First-principles data

According to MACE-MPA-0+D3(BJ) (machine-learned potential), GaK₂LuO₄ (space group P2/m, monoclinic) has a lowest optical phonon at the zone centre (negative if imaginary) of 78.87 cm⁻¹.
According to r²SCAN, Rh₃Zn₄ (space group R3̄, rhombohedral) has a volume of 13 Å³ per atom.
According to PBEsol+DMFT, Bi₂O₆ScTi (space group R3, rhombohedral) (on the lattice of TiBi2FeO6) has a largest lasting moment of a d shell in the paramagnet of 0.630 μB, a largest instantaneous moment of a d shell of 1.321 μB and a mass enhancement of the quasiparticles of 2.577.
At the N12-SX level, Ga2Al2NAs3 (space group P-4m2) (+0.75% biaxial strain in the (001) plane) shows a theoretical smallest direct gap of 1.351 eV and a median energy of the optical transitions of 5.369 eV.
According to GW (G0W0@r²SCAN), aluminium tetraoxycarbide (Al₄CO₄) (space group Cmc2₁, orthorhombic) has a theoretical band gap of 6.2 eV.
At the rev-vdW-DF2 level, Hf₂N₃Y (space group P3̄m1, trigonal) shows a theoretical band gap of 0.0 eV.
According to r²SCAN+rVV10 with HSE06 band edges, Cr on Ti's site in Ba3TiS5 (space group I4/mcm) (in the growth that favours it most) has a formation energy with Fermi level in mid gap of 0.14 eV.
At the HSE12 level, AlIn₂N₄Sc (space group R3̄m, rhombohedral) shows a theoretical smallest direct gap of 3.299 eV.